At the MACE-MPA-0 (machine-learned potential) level, Fe3 Mn1 Ni3 Pd1 (Imm2) (remark: without LO-TO splitting) shows a highest zone-center phonon frequency of 247 cm-1.

According to DFT (r2SCAN), TiSn2O6 (P42/mnm) (remark: without LO-TO splitting) has a highest zone-center phonon frequency of 774 cm-1.